a-Hf–Si–Al–O (13.9 at.% Hf, 12.8 at.% Si, 8 at.% Al and 65.3 at.% O) by r²SCAN+rVV10 (remark: a learned potential made the glass; this method failed its lab check; its conductivities tend to be low) => Allen-Feldman thermal conductivity at 300 K 0.728 W/(m K), thermal diffusivity at 300 K 0.327 mm²/s
BaSr2AlO4F in I4/mcm, Mg on Al's site by r²SCAN with HSE06 band edges (remark: further charges may be stable) => emission width at 300 K (electron capture at charge 0) 0.69 eV